First-principles data

At the r2SCAN + SOC level, hole carriers in cubic K₂Pb₂O₃ in I2₁3, No. 199 shows a thermopower S with 1e+18 carriers/cm³ at 600 K of 443 μV/K, a thermopower S with 1e+19 carriers/cm³ at 600 K of 251 μV/K and a thermopower S with 1e+20 carriers/cm³ at 600 K of 97 μV/K.
According to r2SCAN+rVV10, orthorhombic GeSi₂Se₆ in Cmce, No. 64 has a net magnetic moment μ of 0.0 μB per atom.
At the MS1 level, tetragonal ZrGaCd₂ in I4/mmm, No. 139 shows a density of states within about 0.2 eV of the Fermi energy of 0.765 states/eV per atom and a mean magnitude of the group velocity on the Fermi surface of 4.657 10⁵ m/s.
According to r2SCAN+rVV10 shifted to the HSE06 gap, C26H22N4O2 in P-1 has an energy at which direct absorption first reaches 1 per micrometre of 2.85 eV, a calculated energy difference ΔE (absorption onset minus band gap) of 0.01 eV, an energy at which direct absorption first reaches 10 per micrometre of 4.44 eV, an α_dir(589 nm) of 0.00 per μm and a theoretical maximum power conversion efficiency of a 0.5 μm thick solar cell from direct absorption of 2.7 %.
According to r2SCAN meta-GGA, orthorhombic VCrNiPt in Pmmm, No. 47 has a Pt 5d PDOS per atom integrated over occupied states of 8.9 and an E_F-referenced center of mass of the occupied Pt 5d partial DOS of -4.30 eV.
At the PBE0 level, the (Si_Hf–Ta_Hf) defect complex in ordered Hf₀.₅Zr₀.₅O₂ in Pc, No. 7 (atomically ordered alloy) (remark: some electrons of Si_Hf–Ta_Hf(-2) may be the host's own; some electrons of Si_Hf–Ta_Hf(-4) may be the host's own; Si_Hf–Ta_Hf(-4) may not be converged) shows a (2-/4-) transition level above the valence band of 5.72 eV.
According to r2SCAN meta-GGA, AgTiVO5 in P-1 has a D_calc of 4.89 g/cc and an energy relative to the most stable decomposition products of 23 meV/atom.
According to r2SCAN meta-GGA, ZrMnAu6 in C2/m has an elastic constant C44 of 39.1 GPa, an elastic constant C55 of 28.8 GPa, an elastic constant C66 of 55.7 GPa, an elastic constant C15 of -15.1 GPa, an elastic constant C25 of 5.8 GPa and an elastic constant C35 of 17.5 GPa.
At the r2SCAN meta-GGA level, triclinic Li₂Ca₂P₆O₁₈·8H₂O in P1̄, No. 2 shows a shear modulus μ of 19.8 GPa, an elastic modulus of 50.8 GPa, a negative ratio of transverse to axial strain of 0.28, a D_calc of 2.25 g/cc, a bulk modulus of 36.3 GPa and a universal anisotropy factor A_U of 1.2.
According to r2SCAN meta-GGA, orthorhombic NbMo₅ in Cmmm, No. 65 has an electric field gradient V_zz at Nb of -0.58 ×10²¹ V/m², a Nb-site field-gradient asymmetry parameter of 0.30, a magnitude of e²qQ/h at the Nb site of 4.49 MHz and a Nb NQR frequency ν_NQR (highest line) of 0.743 MHz.
Measurements on VB2 (P6/mmm) find a Debye temperature of 693 K (calorimetric, low-temperature heat capacity). According to r2SCAN meta-GGA, AlB2-type VB₂ in P6/mmm, No. 191 (remark: metallic, and in good metals electrons carry most of the heat) has an electronic contribution to the thermal conductivity at 300 K (Wiedemann–Franz law) of 91 W/(m K), a bulk/shear modulus ratio of 1.16, a longitudinal acoustic velocity of 11.1 km/s, a transverse acoustic velocity of 7.03 km/s, an average sound velocity of 7.74 km/s, a T_Debye of 1164 K and a minimum phonon thermal conductivity of 3.6 W/(m K).
According to r2SCAN+U, orthorhombic MnFe₂O₄ in Imma, No. 74 has a shear modulus μ of 71 GPa and an elastic modulus of 190 GPa.
At the r2SCAN+rVV10 level, rhombohedral LaMg₃Sb₃ in R3̄, No. 148 (T/K = 600) shows a lattice thermal conductivity of 1.7 W/(m K), a κ_L (isotopically pure) of 1.7 W/(m K), a lattice thermal conductivity at a grain size of 100 nm of 1.2 W/(m K), a lattice thermal diffusivity of 1.3 mm²/s, a C_V per unit volume of 1.33 MJ/(m³ K) and a heat-capacity-weighted relative anharmonic linewidth (% of phonon frequency) of 2.6.
According to r2SCAN+U, monoclinic Sr₂ScMoO₆ in C2/m, No. 12 has an energy offset ΔE to the next same-spin valence band of 1.55 eV.
At the r2SCAN meta-GGA level, tetragonal Sr₂Zn₃InGe₄ in P4̄m2, No. 115 shows a calculated E_gap of 0.0 eV.
According to r2SCAN+rVV10, the WS₂ monolayer/Mg(0001) interface has a W_ad (unrelaxed) of 0.497 J/m2, an equilibrium interlayer distance d_eq of 2.738 Å, a WF of the contact of 3.958 eV and a vacuum level change (sheet-covered minus bare surface) of 0.390 eV.